First-principles data

Calculations on Ga3MgCa2 (space group R-3m) (constrained to the Ca2MgAl3 lattice) with AM05 yield a near-Fermi-level density of states (DOS, window half-width ≈ 0.2 eV) of 0.490 states/eV per atom. With r2SCAN, we obtain for Au7Ag4Ge (space group P-1) a DOS at the Fermi level of 0.29 per eV per atom. With HSE06, we obtain for BAsSe4 (space group I-4) a calculated minimum direct band gap of 1.82 eV and a bandgap calculated with spin–orbit coupling (SOC) of 1.06 eV. Calculations on Li on Ca's site in Ca2HfO4 (space group Pbam) with r2SCAN with HSE06 band edges yield a luminescence band width at 300 K for capture of an electron by the defect with charge 0 of 0.67 eV. Calculations on Ni3B (space group Cmcm) with SevenNet-l3i5 (machine-learned potential) yield a wavenumber of the lowest-lying optical phonon at the Brillouin zone centre (negative if imaginary) of 126.7 cm-1. Calculations on RbTi2Cl7 (space group P21/m) with r2SCAN+U+rVV10 yield a m_e* of 15.00 m_0. Calculations on TaAlO4 (space group Cmmm) with r2SCAN yield a wavenumber of the lowest-lying optical phonon at the Brillouin zone centre (negative if imaginary) of 102.4 cm-1. With r2SCAN, we obtain for FeCs2H8 (space group I-42m) a calculated band gap of 2.65 eV. With r2SCAN, we obtain for Pt3Pd2Ca (space group P6/mmm) an ε′(633 nm) of -12 and an absorptive part ε_2 of the complex permittivity for 633 nm light of 21. Calculations on Y2PdSb2 (space group R3m) with r2SCAN yield a volume per atom of 26.6 Å³/atom. Calculations on Pm-3m YMg(111) on Aea2 Si2CN4(100) with r2SCAN+rVV10 with HSE06 band edges (remark: this method failed a lab check: a barrier's change between two metals on one substrate) yield an electron Schottky barrier of 2.27 eV and a hole Schottky barrier of 3.50 eV. Calculations on holes in B-V2O5 (space group C2/c) with HSE06 + SOC yield a Seebeck coefficient at 600 K and a carrier concentration of 1e+18 cm⁻³ of 730 uV/K, a Seebeck coefficient at 600 K and a carrier concentration of 1e+19 cm⁻³ of 532 uV/K, a Seebeck coefficient at 600 K and a carrier concentration of 1e+20 cm⁻³ of 336 uV/K and a Seebeck coefficient at 600 K and a carrier concentration of 1e+21 cm⁻³ of 165 uV/K. With MACE-MPA-0 (machine-learned potential), we obtain for a neutral O interstitial in Zr2Ti3C5 (space group R-3m) (40-atom cell, from the pure elements) a formation enthalpy of 0.42 eV. With r2SCAN+rVV10 with HSE06 band edges, we obtain for an Er-on-Ca substitution in AgAcCaTe3 (space group P21/m) (under the most favorable growth conditions for the defect) a midgap formation energy of -0.11 eV. Calculations on holes in NdRbSe2 (space group R-3m) with r2SCAN + SOC yield a Seebeck coefficient at 300 K and a carrier concentration of 1e+18 cm⁻³ of 453 uV/K, a Seebeck coefficient at 300 K and a carrier concentration of 1e+19 cm⁻³ of 262 uV/K, a Seebeck coefficient at 300 K and a carrier concentration of 1e+20 cm⁻³ of 111 uV/K and a Seebeck coefficient at 300 K and a carrier concentration of 1e+21 cm⁻³ of 39 uV/K. Calculations on PaCe2Rb2Se6 (space group C2/m) with r2SCAN+rVV10 yield an E_VBM − E_VBM(opposite spin) of 0.19 eV and a spin splitting between the conduction band edges of 0.14 eV.